With DFT-r2SCAN, we obtain for SbSiTe₃ [R3̄, No. 148] a hole Fröhlich polaron binding energy of 15 meV and a Fröhlich binding energy for electrons of 6 meV.
Calculations on chalcopyrite AgGaS2 [I-42d] with DFT-r2SCAN yield a hole Fröhlich polaron binding energy of 33 meV and a Fröhlich binding energy for electrons of 15 meV.
With DFT-r2SCAN, we obtain for HgP₂ [Pna2₁, No. 33] a hole Fröhlich polaron binding energy of 8 meV and a Fröhlich binding energy for electrons of 4 meV.